Simulation summary

| compound | space group | system | method | bulk modulus [GPa] | lab value |
|---|---|---|---|---|---|
| monoclinic Ba2Ag3In | Cm | - | DFT (r2SCAN) | 34 | - |
| half-Heusler HfIrSb | F-43m | - | DFT (r2SCAN) | 169 | - |
| monoclinic MoAg8Ge7Si8P24 | Cm | - | DFT (r2SCAN) | 87 | - |
| orthorhombic InGa18AlN20 | Pmm2 | - | DFT (r2SCAN) | 193 | - |
| tetragonal Sc2P3N7 | P-421m | - | DFT (r2SCAN) | 196 | - |
| tetragonal MnGa | I41/amd | - | DFT (r2SCAN) | 110 | - |
| monoclinic CuBSSe | Cc | - | DFT-PBEsol | 114 | - |
| trigonal TiAs2O6Cl2 | P-3 | - | SevenNet-0+D3(BJ) (machine-learned potential) | 13 | - |
| tetragonal RbCrSe2 | I-4m2 | - | DFT (r2SCAN) | 31 | - |
| cubic Y4Pd12P | Im-3m | - | DFT (r2SCAN) | 142 | - |
| tetragonal Sc5Zn4In | P4/mmm | - | DFT (r2SCAN) | 80 | - |
| orthorhombic Zn2InPS2 | Pca21 | - | r2SCAN+rVV10 | 74 | - |
| triclinic C16H11NO2 | P-1 | - | r2SCAN+rVV10 | 18 | - |
| triclinic NdVO3 | P-1 | - | r2SCAN+U | 186 | - |
| rutile MgF2 | P42/mnm | - | PBEsol, Reuss's bound at 300 K, on the crystal relaxed again in that | 92 | bulk modulus 101.32 GPa (tetragonal) |
| hexagonal NbMoS4 | P-6m2 | - | r2SCAN+rVV10 | 55 | - |
| tetragonal CaMgPtGe2 | I-4m2 | - | DFT-PBEsol | 85 | - |
| cubic CaPd3Ti4O12 | Im-3 | - | DFT (r2SCAN) | 232 | - |
| rhombohedral Sc3Ir4In | R-3m | - | DFT (r2SCAN) | 187 | - |
| rhombohedral SbCrF6 | R-3 | - | DFT-PBEsol | 13 | - |
| SrLa5Ga5SiO18 | P3 | - | DFT (r2SCAN) | 190 | - |
| trigonal CoNi2Sb6 | P-31m | - | DFT (r2SCAN) | 100 | - |
| cubic Li2PdCuH6 | Fm-3m | - | DFT-PBEsol | 84 | - |
| tetragonal TaPd6Cu | P4/mmm | - | DFT (r2SCAN) | 197 | - |
| rhombohedral Ta2Nb3Mo2 | R-3m | - | DFT (r2SCAN) | 207 | - |
| cubic HfAg2Zn | Fm-3m | - | DFT (r2SCAN) | 127 | - |
| orthorhombic Y3Cu6Ga5 | Immm | - | DFT (r2SCAN) | 104 | - |
| monoclinic HfTiZr2Pt2Si6 | Cm | - | SevenNet-l3i5 (machine-learned potential) | 142 | - |
| tetragonal Ir5Zn2AlB2 | P4/mbm | - | DFT (r2SCAN) | 255 | - |
| tetragonal HfCuIn2 | P4/mmm | - | DFT (r2SCAN) | 106 | - |
| Na2YScS4 | R-3m | - | DFT (r2SCAN) | 53 | - |
| tetragonal Ta2Ti2WRu3 | P4/mmm | 4/4 superlattice | PET-MAD-S 1.6 (machine-learned potential) | 179 | - |